DFT results

1. ZrTiInN [P-3m1]: HSE06 hybrid DFT (remark: without scattering by electrons; metallic, and in good metals electrons carry most of the heat; the lattice part leaves out scattering by electrons, so may be too high) κph(300 K) along a from HSE06 Boltzmann transport calculations 19.69 W m⁻¹ K⁻¹, BTE-calculated LTC along the b axis at 300 K using HSE06 19.69 W m⁻¹ K⁻¹, component of the lattice thermal conductivity tensor along c at 300 K (DFT-HSE06, BTE) 6.74 W m⁻¹ K⁻¹, Tr(κL)/3 of the isotope-pure crystal at 300 K from the phonon Boltzmann equation with HSE06 16.59 W m⁻¹ K⁻¹, κL along the highest-κL direction (BTE, HSE06, 300 K) 19.69 W m⁻¹ K⁻¹
2. ZnMgS₂ [P4̄m2]: HSE06 hybrid DFT κph(300 K) along a from HSE06 Boltzmann transport calculations 18.71 W m⁻¹ K⁻¹, BTE-calculated LTC along the b axis at 300 K using HSE06 18.71 W m⁻¹ K⁻¹, component of the lattice thermal conductivity tensor along c at 300 K (DFT-HSE06, BTE) 14.93 W m⁻¹ K⁻¹, phonon mean-free-path at a normalised accumulated thermal conductivity of 0.5 at 300 K (Peierls–Boltzmann equation, HSE06) 90.8 nm, Tr(κL)/3 of the isotope-pure crystal at 300 K from the phonon Boltzmann equation with HSE06 18.40 W m⁻¹ K⁻¹, proportion of heat-carrying phonon scattering due to 4-phonon interactions at 300 K (Peierls-Boltzmann equation, HSE06 hybrid functional) 9.0 %
3. AlLa₃O₆ [Cmc2₁]: HSE06 hybrid DFT κph(300 K) along a from HSE06 Boltzmann transport calculations 2.51 W m⁻¹ K⁻¹, BTE-calculated LTC along the b axis at 300 K using HSE06 1.84 W m⁻¹ K⁻¹, component of the lattice thermal conductivity tensor along c at 300 K (DFT-HSE06, BTE) 3.70 W m⁻¹ K⁻¹, phonon mean-free-path at a normalised accumulated thermal conductivity of 0.5 at 300 K (Peierls–Boltzmann equation, HSE06) 28.5 nm, Tr(κL)/3 of the isotope-pure crystal at 300 K from the phonon Boltzmann equation with HSE06 2.68 W m⁻¹ K⁻¹, proportion of heat-carrying phonon scattering due to 4-phonon interactions at 300 K (Peierls-Boltzmann equation, HSE06 hybrid functional) 9.2 %
4. NiZnGe₂O₆ [C2/c]: HSE06 hybrid DFT (remark: without scattering by spins) κph(300 K) along a from HSE06 Boltzmann transport calculations 4.92 W m⁻¹ K⁻¹, BTE-calculated LTC along the b axis at 300 K using HSE06 5.01 W m⁻¹ K⁻¹, component of the lattice thermal conductivity tensor along c at 300 K (DFT-HSE06, BTE) 7.12 W m⁻¹ K⁻¹, Tr(κL)/3 of the isotope-pure crystal at 300 K from the phonon Boltzmann equation with HSE06 6.09 W m⁻¹ K⁻¹, κL along the highest-κL direction (BTE, HSE06, 300 K) 9.00 W m⁻¹ K⁻¹
5. TaCuO₃ [C2/m]: HSE06 hybrid DFT κph(300 K) along a from HSE06 Boltzmann transport calculations 4.64 W m⁻¹ K⁻¹, BTE-calculated LTC along the b axis at 300 K using HSE06 3.57 W m⁻¹ K⁻¹, component of the lattice thermal conductivity tensor along c at 300 K (DFT-HSE06, BTE) 4.78 W m⁻¹ K⁻¹, phonon mean-free-path at a normalised accumulated thermal conductivity of 0.5 at 300 K (Peierls–Boltzmann equation, HSE06) 68.1 nm, Tr(κL)/3 of the isotope-pure crystal at 300 K from the phonon Boltzmann equation with HSE06 4.40 W m⁻¹ K⁻¹, proportion of heat-carrying phonon scattering due to 4-phonon interactions at 300 K (Peierls-Boltzmann equation, HSE06 hybrid functional) 10.0 %